DFT-r2SCAN predicts that CeNiSn [Pnma, orthorhombic] has an unscreened free-electron (Drude) plasma energy of 1.81 eV, a minimum unscreened plasma energy over polarizations of 1.53 eV, a lowest-energy plasmon of 13.82 eV, a solar absorptance of an opaque sample of 49 %, a visible light transmittance of a 10 nm film of 28 % and a width of the energy range where the principal components of Re ε differ in sign of 0.00 eV. DFT-r2SCAN gives Ca$_4$ZnGa$_2$ [R$\bar{3}$m, rhombohedral] a V$_{zz}$(Zn) of 0.16 ×10²¹ V/m², an asymmetry parameter η of the Zn EFG tensor of 0.00, a magnitude of the Zn quadrupole coupling constant of 0.486 MHz, a highest ν$_{NQR}$(Zn) of 0.146 MHz, a V$_{zz}$(Ga) of -0.91 ×10²¹ V/m² and an asymmetry parameter η of the Ga EFG tensor of 0.00. r²SCAN + spin-orbit coupling predicts that CB electrons in InB$_3$O$_6$ [C2, monoclinic] has a Seebeck coefficient S at T = 300 K and doping concentration 1e+18 cm⁻³ of -430 uV/K, a Seebeck coefficient S at T = 300 K and doping concentration 1e+19 cm⁻³ of -238 uV/K and a Seebeck coefficient S at T = 300 K and doping concentration 1e+20 cm⁻³ of -82 uV/K. r²SCAN+rVV10 gives the (001) surface of MgHgZn2Se4 [I-4] an E$_{vac}$ − E$_{VBM}$ (semilocal DFT) of 5.79 eV and a surface semilocal EA of 4.33 eV. DFT-r2SCAN predicts that FrLiSnF$_6$ [P312, trigonal] has a nearest-neighbour bond length d(Sn–F) of 1.98 angstrom, a nearest-neighbour bond length d(Li–F) of 2.05 angstrom and a nearest-neighbour bond length d(Fr–F) of 3.06 angstrom. DFT-r2SCAN predicts that ScNi$_3$B$_2$ [Imma, orthorhombic] has a volume of 10.2 Å³ per atom. DFT-PBEsol gives Mo2Si [P4/nmm] a K$_0$ of 252 GPa. DFT-PBEsol predicts that ordered SrNiSi$_{0.5}$Ge$_{2.5}$ [Amm2, orthorhombic] has a volume of 18.3 Å³ per atom. DFT-r2SCAN predicts that Ag2GaSn [P4/mmm] has an interband ε$_2$ at 3 eV of 7.9 and an interband ε$_2$ at 5 eV of 3.9. HISS gives Ag$_2$GeS$_2$Te [Cmc2$_1$, orthorhombic] (+4.5% shear deformation between [010] and [001]) a lowest zone-centre optic mode frequency (negative when imaginary) of 32.18 cm^-1. DFT-r2SCAN predicts that KC$_2$N$_2$Br [C2/m, monoclinic] has an E$_f$ of 0.00 eV/atom. r²SCAN+U predicts that AlCrF$_6$ [R$\bar{3}$, rhombohedral] (evaluated at temperature T = 600 K) has an intragrain lattice thermal conductivity along a for a grain size of 100 nm of 5.5 W/(m K), a b-axis lattice thermal conductivity of a single 100 nm grain of 5.5 W/(m K) and an intragrain lattice thermal conductivity along c for a grain size of 100 nm of 7.8 W/(m K).